Calculated properties

Ca2ZnSb2 (Cmc2_1) by r²SCAN+rVV10 → upper limit on the depth of the polar energy well 42.7 meV/atom, energy of the nonpolar reference structure relative to the polar phase 42.7 meV/atom